DFT results

MoW$_3$Te$_2$Se$_2$S$_4$ (P3m1); r²SCAN+rVV10; N(E$_F$): 0.061 per eV per atom
Co3Ir2 (C2/m); r²SCAN; N(E$_F$): 1.07 per eV per atom
Pt$_4$RhNi$_3$ (I4/mmm); r²SCAN; N(E$_F$): 1.16 per eV per atom
Pt$_5$Co (C2/m); r²SCAN; N(E$_F$): 1.01 per eV per atom
CuPt$_2$Mn (P4/mmm); r²SCAN; N(E$_F$): 0.36 per eV per atom
Zr3PdIn4 (P4/mmm); r²SCAN; N(E$_F$): 0.45 per eV per atom
Au9InBi2 (P-1); r²SCAN; N(E$_F$): 0.32 per eV per atom
AuNi$_2$Y$_2$ (Cmmm); r²SCAN; N(E$_F$): 0.72 per eV per atom
ReLa$_4$Br$_5$ (C2/m); r²SCAN+rVV10; N(E$_F$): 0.48 per eV per atom
InZnZr$_6$ (Pm$\bar{3}$); r²SCAN; N(E$_F$): 0.38 per eV per atom
La2AgAu3Si4 (P-4m2); r²SCAN; N(E$_F$): 0.28 per eV per atom
BaSr2Ca10 (Fmmm); r²SCAN; N(E$_F$): 0.95 per eV per atom